Y3InS (Pm-3m) by LAK -> conventional cell volume (Z = 1) 141.8 Å³
TlMoF6 (R-3, rhombohedral) by PET-OMat-S (machine-learned potential) -> conventional cell volume (hexagonal axes, 24 atoms) 583.5 Å³
ordered Ga0.5Sc0.5N (P3m1, trigonal) by MACE-MPA-0 (machine-learned potential) -> unit-cell volume 52.35 Å³, number of atoms in the cell 4
IrSnSe4 (P2/m) by HSE06+D3(BJ) -> cell volume V (Z = 1) 124.1 Å³
AgAuZr (I4mm, tetragonal) by LDA -> volume of the unit cell (6 atoms) 107.0 Å³
GaSbOS2 (P4/nmm) by HSE06+D3(BJ) -> conventional cell volume (Z = 2) 176.4 Å³
In2Al2SbPAs2 (P1) by PBE -> unit cell volume 216.4 Å³, number of formula units Z 1
ZnCd3Se3Te (Cm, monoclinic) by PBEsol -> unit cell volume 448.2 Å³, number of formula units Z 2
In3Y2Ag3 (P-6m2, hexagonal) by PBEsol -> unit cell volume (8 atoms) 190.7 Å³, volume per atom 23.83 Å³
NiNa4O4 (P-421c, tetragonal) by r2SCAN -> unit cell volume (18 atoms) 229.1 Å³, volume per atom 12.73 Å³
TbPdP (P63/mmc) by r2SCAN -> cell volume V 113.1 Å³, number of atoms in the cell 6, volume per atom 18.85 Å³
lithium zinc phosphate (I-4, tetragonal) by MACE-MPA-0 (machine-learned potential) -> volume of the conventional unit cell (Z = 2) 174.3 Å³, volume per atom 12.45 Å³
SbSe2 (C2/m, monoclinic) by SevenNet-l3i5+D3(BJ) (machine-learned potential) -> unit cell volume 319.3 Å³, number of formula units Z 4
Ni2NbIn (Fm-3m) by r2SCAN -> unit cell volume (Z = 4) 231.4 Å³, volume per atom 14.46 Å³
paraelectric lithium tantalate by PET-OMat-S (machine-learned potential) -> unit-cell volume (hexagonal axes, Z = 6) 326.8 Å³
PtPdMnO6 (P312, trigonal) by r²SCAN+rVV10 -> conventional cell volume 99.56 Å³, number of formula units Z 1, volume per atom 11.06 Å³
silver (Fm-3m, cubic) by r2SCAN -> unit-cell volume (4 atoms) 69.16 Å³
Y2AlSi2 (C2/m) by r²SCAN+D3(BJ) -> unit cell volume 200.2 Å³, number of atoms in the cell 10, volume per atom 20.02 Å³
Cd6SSe2Te3 (P3m1, trigonal) by Stillinger-Weber (force field) -> unit cell volume (12 atoms) 362.4 Å³, volume per atom 30.20 Å³
ordered Mg0.5Hg0.5S (Cm, monoclinic) by PBEsol -> conventional cell volume 381.5 Å³, number of atoms in the cell 16
SnCd3Rb2P4 (Cm, monoclinic) by r²SCAN+rVV10 -> cell volume V 535.8 Å³, number of atoms in the cell 20
orthorhombic perovskite scandium aluminate by r²SCAN+D3(BJ) -> volume of the unit cell (Z = 4) 183.8 Å³
double perovskite BiYBa2O6 by r2SCAN -> volume of the unit cell 637.6 Å³, number of atoms in the cell 40, volume per atom 15.94 Å³
LiRhTe2 (P-3m1) by PET-OMat-S (machine-learned potential) -> cell volume V (Z = 1) 88.12 Å³, volume per atom 22.03 Å³
Mo2YCsO8 (Pccm, orthorhombic) by r²SCAN+rVV10 -> cell volume 377.0 Å³, number of formula units Z 2
RbKCs2Te2 (P-4m2, tetragonal) by PBEsol -> cell volume (6 atoms) 313.8 Å³, volume per atom 52.30 Å³
InGa2As2Sb (Cm) by r²SCAN+rVV10+SOC -> unit cell volume 633.4 Å³, number of formula units Z 4
dimanganese arsenide (Pm, monoclinic) by r2SCAN -> conventional cell volume 137.9 Å³, number of formula units Z 3
CoYBC (P4/nmm, tetragonal) by r2SCAN -> unit cell volume (8 atoms) 96.96 Å³, volume per atom 12.12 Å³
SnHg2GeAs3P (P1, triclinic) by r2SCAN -> volume of the unit cell 209.2 Å³, number of atoms in the cell 8
SnPBr (P3m1, trigonal) by r²SCAN+rVV10 -> cell volume 80.61 Å³, number of atoms in the cell 3
titanium dioxide (P3221, trigonal) by SevenNet-0 (machine-learned potential) -> cell volume V (Z = 3) 181.2 Å³